Simulation summary

crystal	space group	lab value	functional	result
LuNiC2	Amm2	-	a learned potential, quasi-harmonic to first order, at constant pressure, on a structure that the potential relaxed and DFT didn't	molar heat capacity Cp at 300 K using a machine-learning force field 75.2 J/(mol K)
cubic TiNiSi	F-43m	-	GGA-PBEsol	minimum optical phonon frequency ω_min at the Γ point (imaginary modes negative) 305.5 cm^-1; mean linear thermal expansivity at 300 K 7.105 ×10⁻⁶ K⁻¹; Grüneisen γ(300 K) 1.427; CP(T = 300 K) 65.13 J/(mol K); S_298.15 63.87 J/(mol K)
tetragonal LiCoAs	P4/nmm	-	a learned potential, harmonic, on a structure that the potential relaxed and DFT didn't	upper edge divided by lower edge of the lowest-frequency gap in the phonon spectrum computed with a machine-learning force field (1 without a gap) 1.02; MLIP zero-point energy E_ZPE 43.6 meV/atom; S_vib (298 K, MLIP) 77.1 J/(mol K)
YVO4	I41/amd	linear thermal expansion coefficient 7.3 10⁻⁶/K, heat capacity 104 J/(mol K) (single crystal, 300 K)	GGA-PBEsol	minimum optical phonon frequency ω_min at the Γ point (imaginary modes negative) 88.52 cm^-1; mean linear thermal expansivity at 300 K 3.840 ×10⁻⁶ K⁻¹; Grüneisen γ(300 K) 0.668; CP(T = 300 K) 111.72 J/(mol K); S_298.15 115.38 J/(mol K)
hexagonal LaRh6Si4	P-6m2	-	PBEsol, harmonic	ratio of upper to lower edge frequency of the lowest phonon band gap (PBEsol, 1 if no gap) 1.08; PBEsol zero-point energy 41.3 meV/atom; vibrational entropy at 298 K (PBEsol) 297 J/(mol K)
aluminium (Al)	-	linear thermal expansion coefficient 23.9 10⁻⁶/K (fcc, 293 K), Grüneisen parameter 2.17 (298 K, from thermal expansion data), heat capacity 24.2 J/(mol K) (fcc, 298 K), standard entropy 28.3 J/(mol K) (fcc, 298 K)	GGA-PBEsol	mean linear thermal expansivity at 300 K 19.17 ×10⁻⁶ K⁻¹; Grüneisen γ(300 K) 2.013; CP(T = 300 K) 23.79 J/(mol K); S_298.15 26.85 J/(mol K)
monoclinic K2BaSnS4	Cm	-	a learned potential, harmonic, at constant volume, on a structure that the potential relaxed and DFT didn't	constant-volume heat capacity CV at 298 K (MLIP, harmonic approximation) 186.4 J/(mol K)
NaRuAs	P4/nmm	-	PBEsol, harmonic	ratio of upper to lower edge frequency of the lowest phonon band gap (PBEsol, 1 if no gap) 1.11; PBEsol zero-point energy 33.3 meV/atom; vibrational entropy at 298 K (PBEsol) 94.2 J/(mol K)
tetragonal Hf2In5	P4/mbm	-	a learned potential, harmonic, at constant volume, on a structure that the potential relaxed and DFT didn't	constant-volume heat capacity CV at 298 K (MLIP, harmonic approximation) 170.1 J/(mol K)
hexagonal YCo3B2	P6/mmm	-	PET-OMAD-S (machine-learned potential)	mean linear thermal expansivity at 300 K 8.587 ×10⁻⁶ K⁻¹; Grüneisen γ(300 K) 1.643; CP(T = 300 K) 125.10 J/(mol K); S_298.15 131.82 J/(mol K)
tetragonal CsZn4P3	P4/mmm	-	self-consistent phonons (a learned potential corrected by PBEsol, on DFT's structure as the potential relaxed it when warm)	lowest dynamically stable temperature from SCPH with a PBEsol-corrected potential 0.0 K; lowest static phonon frequency among modes that double the unit cell at 300 K from SCPH using a potential corrected to PBEsol 30 cm^-1; static SCPH frequency of the lowest Γ-point optical mode at 300 K with a PBEsol-corrected potential 48 cm^-1; SCPH static-limit frequency of the lowest superlattice phonon at 300 K with a potential corrected to the PBEsol level 30 cm^-1; vibrational entropy at 300 K by SCPH in a potential corrected to PBEsol 292.0 J/(mol K); lattice vibrational contribution to the free energy at 300 K within SCPH on a PBEsol-corrected potential -31.7 meV/atom
tetragonal K2CdI2F2	I4/mmm	-	self-consistent phonons (a learned potential corrected by PBEsol, on DFT's structure as the potential relaxed it when warm)	lowest dynamically stable temperature from SCPH with a PBEsol-corrected potential 160 K; lowest static phonon frequency among modes that double the unit cell at 300 K from SCPH using a potential corrected to PBEsol 13 cm^-1; static SCPH frequency of the lowest Γ-point optical mode at 300 K with a PBEsol-corrected potential 36 cm^-1; SCPH static-limit frequency of the lowest superlattice phonon at 300 K with a potential corrected to the PBEsol level 9 cm^-1; vibrational entropy at 300 K by SCPH in a potential corrected to PBEsol 306.6 J/(mol K); lattice vibrational contribution to the free energy at 300 K within SCPH on a PBEsol-corrected potential -58.1 meV/atom
tetragonal AcNbO4	I41/a	-	PBEsol, quasi-harmonic to first order, at constant pressure	heat capacity at constant pressure at 300 K by PBEsol 118.8 J/(mol K)
rhombohedral Zr2ReTc3	R-3m	-	r2SCAN, harmonic	upper edge divided by lower edge of the lowest-frequency gap in the r2SCAN phonon spectrum (set to 1 without a gap) 1; zero-point energy (r2SCAN) 27.8 meV/atom; vibrational entropy S_vib at 298 K (r2SCAN) 211.8 J/(mol K)
RbCoO2	I-42d	-	harmonic phonons (r2SCAN+U, with PBEsol+U's Born charges)	zero-point energy (r2SCAN+U) 47.9 meV/atom; r2SCAN+U vibrational entropy S_vib at 298 K 117.6 J/(mol K); phonon heat capacity at 298 K in the harmonic approximation (r2SCAN+U) 84.4 J/(mol K)
KAgF4	I4/mcm	-	GGA-PBEsol	minimum optical phonon frequency ω_min at the Γ point (imaginary modes negative) 28.40 cm^-1; mean linear thermal expansivity at 300 K 35.33 ×10⁻⁶ K⁻¹; Grüneisen γ(300 K) 1.201; CP(T = 300 K) 135.00 J/(mol K); S_298.15 190.32 J/(mol K)